[phonons alone in r2SCAN, at 300 K] Al7 Sr2 Zn1 in P4mm, spin-orbit: if heavy: phonon-limited resistivity at 300 K = 16.60 μΩ cm, mean free path of electrons at 300 K in r2SCAN, with any correction for spin-orbit coupling = 16.0 nm
[phonons alone in r2SCAN, at 300 K] Sr4Zn3Ge in Amm2, spin-orbit: if heavy: phonon-limited resistivity at 300 K = 73.16 μΩ cm, mean free path of electrons at 300 K in r2SCAN, with any correction for spin-orbit coupling = 5.0 nm
[phonons alone in r2SCAN, at 300 K] Sc2TiB4N in R-3m, spin-orbit: if heavy: phonon-limited resistivity at 300 K = 14.45 μΩ cm, mean free path of electrons at 300 K in r2SCAN, with any correction for spin-orbit coupling = 12.7 nm